Computed values

Crystal & Space group & Functional & Remark & ΔH$_{f}$ [eV/atom] & expt. \\
\hline
CsS$_{2}$O$_{4}$ & P2$_{1}$/c & r2SCAN & - & -1.50 & - \\
Sn$_{3}$SiGe & R3m & optB88-vdW & - & 0.10 & - \\
Nb$_{8}$Ir & I4/mmm & rev-vdW-DF2 & doubtful: it includes the strain energy of another functional's geometry & -0.18 & - \\
LaNi$_{2}$ & I4$_{1}$/amd & r2SCAN & - & -0.25 & LaNi2 (phase not stated): formation enthalpy -59.9 kJ/mol \\
A15 V$_{3}$Ir & - & r2SCAN & - & -0.56 & - \\
K$_{3}$Br$_{2}$F & Pnma & r²SCAN+rVV10 & - & -2.26 & - \\
Ge$_{6}$S$_{7}$ & Cmcm & r²SCAN+D4 & - & -0.29 & - \\
Cu6In & P3m1 & r2SCAN & - & 0.00 & - \\
CsK$_{2}$CaBr$_{5}$ & Immm & r²SCAN+rVV10 & - & -2.10 & - \\
V2Se5 & Pmmn & HSE06+D3(BJ) & - & -0.26 & - \\
TiW$_{2}$Al$_{5}$ & P4/mmm & r2SCAN & - & -0.20 & - \\
Ga3Al2P2Bi3 & R3m & MACE-MPA-0 (machine-learned potential) & - & -0.10 & - \\
Ta$_{3}$Te$_{4}$S$_{2}$ & C2/m & r²SCAN+D4 & - & -0.68 & - \\
Nb$_{2}$W$_{3}$Mo$_{6}$ & C2/m & r2SCAN & - & -0.04 & - \\
Ce$_{7}$Ni$_{3}$ & P6$_{3}$mc & revPBE & - & -0.18 & - \\
NbI$_{5}$ & P$\bar{1}$ & optB86b-vdW & - & -0.43 & NbI5 (phase not stated): formation enthalpy -268.6 kJ/mol, or -0.464 eV/atom (298 K) \\
Ta$_{3}$WMo$_{8}$ & Immm & SCAN+rVV10 & doubtful: it includes the strain energy of another functional's geometry & -0.14 & - \\
t-Na$_{3}$PS$_{4}$ & - & r²SCAN+D4 & - & -1.06 & - \\
Mo2O2(PO4)(P2O7) & P-1 & r²SCAN+U & - & -2.21 & - \\
Ni$_{8}$N & P4$_{2}$/mnm & PBEsol & - & 0.08 & - \\
La$_{6}$InSn & P4/mmm & r2SCAN & - & -0.47 & - \\
SrPbTe$_{2}$ & R$\bar{3}$m & r²SCAN+rVV10 & - & -1.24 & - \\
Li$_{3}$Sc$_{2}$AlS$_{6}$ & C2/m & r2SCAN & - & -1.80 & - \\
Sc$_{4}$ZnC$_{2}$Bi & P$\bar{6}$m2 & r2SCAN & - & -0.61 & - \\
AgAlBr$_{4}$ & P$\bar{4}$2c & r2SCAN & - & -1.03 & - \\
Y$_{6}$AsP$_{2}$Te$_{3}$ & C2/m & r²SCAN+rVV10 & - & -1.81 & - \\
Fe3C-type Pd$_{3}$Si & - & OFR2 & - & -0.59 & formation enthalpy -252.3 kJ/mol, or -0.65373 eV/atom \\
Tl$_{2}$Cu$_{2}$SnTe$_{4}$ & Ibam & r²SCAN+rVV10 & - & -0.19 & - \\
Zr3Mg2 & R-3m & PBEsol & - & 0.14 & - \\
ScFeRuP$_{2}$ & I$\bar{4}$m2 & r2SCAN & - & -0.90 & - \\
HfPt$_{2}$Ag & I4/mmm & r2SCAN & - & -0.82 & - \\
Y$_{3}$AgZn$_{2}$ & P4/mmm & r²SCAN+SOC & - & -0.39 & - \\